{"compound": "aluminum atom replacing silicon at the interface between Ti(0001) and the 4H-SiC(0001) substrate", "system": "3.05×10¹⁴ per cm²", "method": "HSE", "remark": "the reference site may not be converged; a lone dopant may differ; an idealized interface; the same calculation in r2SCAN failed its lab check on Si and Ge", "ΔE_seg from 4H-SiC [eV]": -1.22}
{"compound": "WGe", "space_group": "No. 129", "method": "vdW-DF3-opt2", "minimum optical phonon frequency ω_min at the Γ point (imaginary modes negative) [cm^-1]": 139.4}
{"compound": "zirconium molybdate", "space_group": "No. 12", "method": "r2SCAN+rVV10", "bulk modulus [GPa]": 31, "experimental value": "bulk modulus = 19.1 GPa (δ)"}
{"compound": "SnGaNb4C2", "space_group": "No. 187", "method": "r²SCAN", "V_zz(Ga) [×10²¹ V/m²]": -13.7, "EFG asymmetry parameter η at the Ga site": 0.00, "modulus of the gallium nuclear quadrupole coupling e²Qq/h [MHz]": 56.4, "highest pure quadrupole resonance frequency of gallium [MHz]": 28.2, "V_zz(Sn) [×10²¹ V/m²]": -25.4, "EFG asymmetry parameter η at the Sn site": 0.00}
{"compound": "SnV2Sc2Ge", "space_group": "No. 107", "method": "GGA-PBEsol", "bulk modulus [GPa]": 111}
{"compound": "Bi2STeF2", "space_group": "No. 156", "method": "HSE06+D3", "minimum optical phonon frequency ω_min at the Γ point (imaginary modes negative) [cm^-1]": 20.94}
{"compound": "NbHfCN", "space_group": "No. 187", "method": "PET-MAD-S 1.6 (machine-learned potential)", "minimum optical phonon frequency ω_min at the Γ point (imaginary modes negative) [cm^-1]": 90.68}
{"compound": "SnFe2Sr3O9", "space_group": "No. 164", "method": "r2SCAN+U", "theoretical bandgap [eV]": 0.0}